## half-Heusler TiCoAs
PBEsol results
electron effective mass: 2.71 electron masses